Simulation summary

r²SCAN predicts that Hf3NbC2N2 in R-3m has a states at the Fermi level of 0.28 per eV per atom.